According to DFT (r2SCAN), aluminate sodalite Ca4Al6O12Te has an electron density of states mass of 0.40 m_e, an effective density of conduction states at 300 K of 6.3e+18 per cm³, a distance to the next conduction band of 1.57 eV, a hole mass of 18 m_e, a hole density of states mass of 28 m_e and an effective density of valence states at 300 K of 3.7e+21 per cm³.
At the r2SCAN+rVV10 level, rhombohedral CsLaTe2 (space group R-3m, #166) shows an electron density of states mass of 1.4 m_e, an effective density of conduction states at 300 K of 4e+19 per cm³, a distance to the next conduction band of 0.95 eV, a hole mass of 0.81 m_e, a hole density of states mass of 1.5 m_e and an effective density of valence states at 300 K of 4.8e+19 per cm³.